DFT results

Formula, Symmetry, Functional, Result
CdZn3PbO6, R3m, SevenNet-l3i5 (machine-learned potential), unit cell volume (hexagonal axes) 450.8 Å³; number of atoms in the cell 33
Ca2MgMn2P2O2, I4/mmm, r²SCAN, unit cell volume (18 atoms) 284.4 Å³
AlV2O4, Fd-3m, r²SCAN, unit cell volume (56 atoms) 560.6 Å³; volume per atom 10.01 Å³
cubic Laves phase CaIr2, -, r²SCAN, unit cell volume 427.0 Å³; number of formula units Z 8; volume per atom 17.79 Å³